crystal	symmetry	case	method	remark	result	experiment
monoclinic CuTbS₂	P2₁/c, no. 14	(010) slab, terminated by Tb over S	DFT-r2SCAN	4f levels left out	calculated band gap at the surface 1.49 eV	-
tetragonal InAg₂Ba₂	P4/mbm, no. 127	-	DFT-r2SCAN	-	electronic density of states at the Fermi level N(E_F) 0.75 per eV per atom	-
CuBSeS	Cc	Si on B's site	r2SCAN with HSE06 band edges	-	0–0 transition energy for hole capture starting from charge state -1 1.76 eV; lattice reorganization energy λ (h⁺ capture, initial q = -1) 0.41 eV; average phonon energy for hole capture in charge state -1 25 meV; lower limit of the Huang-Rhys parameter for hole capture at q = -1 16.4; classical NMP hole-capture barrier (initial charge state -1) 1.13 eV; emission peak energy for radiative hole capture in charge state -1 1.36 eV	-
V3Mn6AlGa2	Immm	-	DFT-r2SCAN	doubtful	net magnetic moment μ 1.09 μB/atom	-
CsAtF	I4/mmm	-	r2SCAN+rVV10	-	formation energy relative to the convex hull 12 meV/atom; volumetric mass density 5.80 g/cm³; ΔH_f (incl. SOC) -1.913 eV per atom	-
tetragonal SnMgNa₂S₄	I4̄, no. 82	-	r2SCAN+rVV10	-	volumetric mass density 2.65 g/cm³; energy above the convex hull of competing phases 57 meV/atom; cohesion energy 3.64 eV per atom	-
hexagonal AlTa₄C₃	P6₃/mmc, no. 194	-	r2SCAN+D4	-	C33 450 GPa; C44 146 GPa; C66 177 GPa	-
monoclinic SnBa₄TeI₂	P2/m, no. 10	-	r2SCAN+rVV10	-	free-carrier plasma frequency 0.47 eV; Fermi velocity v_F (rms) 1.90 ×10⁵ m/s; ρ_0λ product 472 ×10⁻¹⁶ Ω m²; lowest free-carrier plasma energy 0.37 eV; ω_p,max 0.60 eV; product of resistivity and electron mean free path along the most favourable axis 276 ×10⁻¹⁶ Ω m²	-
CaWO4	I41/a	interstitial H, in the growth that favours it most	r2SCAN with HSE06 band edges	further charges may be stable	formation energy E_f of the defect with charge +1 for a Fermi level at the top of the valence band -1.80 eV; formation energy E_f of the defect with charge 0 for a Fermi level at the top of the valence band 2.42 eV; formation energy E_f of the defect with charge -1 for a Fermi level at the top of the valence band 6.57 eV	-
orthorhombic ZnAg₂Ca₃	Cmmm, no. 65	-	DFT-PBEsol	-	frequency of the lowest Γ-point optical mode (negative values denote imaginary frequencies) 36.16 cm-1; total EPC strength λ 0.401; mean free path l_e of conduction electrons at 300 K 7.277 nm	-
Pnma CaTiO₃(100)/P4₂/mnm TiO₂(100) stack	-	-	r2SCAN+rVV10	-	ideal work of separation (W_sep) 1.52 J/m^2; minimum atom–atom distance between film and substrate 1.84 angstrom; interface dipole (ID) -1.68 eV	-
BiZrSbO6	P-31c	-	DFT-r2SCAN	-	Froehlich coupling parameter of the electron polaron 2.12; polaronic binding energy of a conduction electron 125 meV; polaron-renormalized electron effective mass 0.77 m0; hole Fröhlich parameter α_h 2.28; binding energy of the hole polaron 135 meV; polaronic hole mass 0.94 m0	-
SrZrAs2O8	C2/m	at 4 GPa	DFT-r2SCAN	-	cell volume per atom 13.9 Å3/atom	-
BaFeSi4O10	P4/nmm	-	r2SCAN+U	-	average net Bader charge per Ba atom 1.71 e; average net Bader charge per Fe atom 1.47 e; average net Bader charge per Si atom 3.35 e; average net Bader charge per O atom -1.66 e	-
tetragonal AgCuBaSb₂	P4/nmm, no. 129	-	r2SCAN+rVV10	-	Ba 5d PDOS at E_F (states/eV/Ba atom) 0.19; Cu 3d PDOS at E_F (states/eV/Cu atom) 0.17; Ag 4d PDOS at E_F (states/eV/Ag atom) 0.097; Sb 5s PDOS at E_F (states/eV/Sb atom) 0.030; Sb 5p PDOS at E_F (states/eV/Sb atom) 0.55	-
tetragonal AlMn₂Ge	I4mm, no. 107	-	r2SCAN+rVV10	-	Fermi velocity averaged over the Fermi surface 2.119 10⁵ m/s	-
tetragonal Rh₂FeGe	I4/mmm, no. 139	UUD spin structure	DFT (LDA)	-	net magnetic moment μ 0.29 μB/atom	Rh2FeGe (phase not stated): saturation moment per atom 0.547 μB (77 K, in 3 kOe)
monoclinic Sc₂MgBr₆	C2/m, no. 12	-	r2SCAN+rVV10	-	cell volume per atom 26.6 Å3/atom	-
orthorhombic Ag₂LiF₄	Fddd, no. 70	-	DFT-r2SCAN	-	J_s 0.12 T; spin polarization at the Fermi level -100 %	-
tetragonal AlCuAc₂O₆	P4/mmm, no. 123	-	DFT-r2SCAN	-	copper electric field gradient (V_zz) 1.98 ×10²¹ V/m²; quadrupole asymmetry parameter for copper 0.00; Cu quadrupolar coupling constant C_Q (absolute value) 10.5 MHz; highest-frequency Cu NQR line 5.25 MHz; aluminum electric field gradient (V_zz) -0.26 ×10²¹ V/m²; quadrupole asymmetry parameter for aluminum 0.00	-
tetragonal InPd₆Sc	P4/mmm, no. 123	-	DFT-r2SCAN	-	Sc 3d PDOS at E_F (states/eV/Sc atom) 0.41; Pd 4d PDOS at E_F (states/eV/Pd atom) 0.64; In 5s PDOS at E_F (states/eV/In atom) 0.23; In 5p PDOS at E_F (states/eV/In atom) 0.17	-
Ni3AgN	Pm-3m	+1.5% biaxial strain in the (001) plane	DFT-HSE06	without LO-TO splitting	highest optical phonon frequency at Γ 605 cm-1	-
orthorhombic Ni₂LiO₄	Imma, no. 74	-	r2SCAN+U	-	N_V (300 K) 4.9e+19 cm^-3; VB1–VB2 splitting in the spin channel of the VBM 0.04 eV; energy separation between the spin-up and spin-down valence-band maxima 1.21 eV	-
hexagonal Sn₂In₃RhLa₃	P6̄2m, no. 189	(101̄0) slab, 13.3 Å thick	DFT-HSE06	doubtful: it includes the strain energy of another functional's geometry	surface formation energy 0.82 J/m^2	-